DFT results

Pd(110) [Fm-3m] on top of NdAlO3(10-14) [R-3c]
functional: r2SCAN+rVV10
shortest interatomic distance across the interface: 2.00 Å
interface dipole potential step ΔV: 0.361 eV

Fr5AgPoO2 [P4/mmm]
functional: r2SCAN + SOC
spin-splitting energy ΔE (VB): 0.00 meV
valence-band linear Rashba/Dresselhaus spin-splitting coefficient: 0.00 eV Å
conduction-band spin splitting Δc: 0.00 meV
conduction band spin splitting parameter αc: 0.00 eV Å

GeSi7O16 [P3121], Ge 3d, reference: germanium, in space group 227
functional: DFT-r2SCAN
core-level-to-VBM binding energy difference: 28.85 eV
XPS binding energy shift: -0.51 eV
initial-state contribution to the core-level shift: -2.22 eV
screening contribution to ΔEB: 1.71 eV

Dy5S7 [C2/m]
functional: DFT-r2SCAN
stiffness coefficient c46: -1.4 GPa

NbN(100) [Fm-3m] on top of Sc2O2S(0001) [P63/mmc]
functional: r2SCAN+rVV10
remark: this method failed a lab check: work of separation
work of separation (WoS): 1.67 J/m^2

MgHgGe2P4 [I-4], +1.2% uniaxial strain along [001]
functional: DFT-r2SCAN
conduction-band effective mass: 0.12 mₑ

Re2P [Pnma]
functional: DFT-r2SCAN
stiffness coefficient c44: 222 GPa
stiffness coefficient c55: 197 GPa
stiffness coefficient c66: 189 GPa

NdVO4 [I41/amd]
functional: DFT-r2SCAN
remark: 4f levels left out
calculated direct band gap: 3.38 eV
lab value: optical gap 3.72 eV (zircon, single crystal, 298 K, UV-vis absorption)

Cs2AgAl3F12 [R-3m]
functional: DFT-r2SCAN
shortest Al–F bond length: 1.76 Å
shortest Ag–F bond length: 2.46 Å
shortest Cs–F bond length: 2.99 Å

La2AsSe [R-3m]
functional: r2SCAN+rVV10
La 5d partial density of states at the Fermi level per eV per La atom: 0.58
La 4f partial density of states at the Fermi level per eV per La atom: 0.10
As 4s partial density of states at the Fermi level per eV per As atom: 0.001
As 4p partial density of states at the Fermi level per eV per As atom: 0.066
Se 4p partial density of states at the Fermi level per eV per Se atom: 0.058

MgScCrS4 [Imma]
functional: DFT-r2SCAN
rms vibrational amplitude of magnesium along a single axis at T = 0 K: 0.057 Å
rms vibrational amplitude of scandium along a single axis at T = 0 K: 0.048 Å
rms vibrational amplitude of chromium along a single axis at T = 0 K: 0.043 Å
rms vibrational amplitude of sulfur along a single axis at T = 0 K: 0.050 Å

Mo3W3Sn2 [R-3]
functional: SevenNet-l3i5 (machine-learned potential)
stiffness matrix element C44: 77.73 GPa
νH: 0.365
vL (polycrystal): 4.644 km/s
polycrystalline transverse sound velocity: 2.143 km/s
θD from the mean sound velocity: 279.8 K